First-principles data

r²SCAN run on Zr2SrF10 (No. 15) finished: bulk modulus B0 = 42 GPa
r²SCAN run on Y2Ag2Al3 (C2/m) finished: bulk modulus B0 = 86 GPa
r²SCAN run on Sn2Pt3Pd3 (No. 47) finished: bulk modulus B0 = 193 GPa
r2SCAN+rVV10 run on Sc5SbSe4 (No. 166) finished: bulk modulus B0 = 84 GPa